Simulation summary

Compound; Symmetry; Theory; Cell volume V (hexagonal axes) [Å³]; Number of formula units Z
HgZn3STe3; R3m, no. 160; PBEsol; 652.8; 3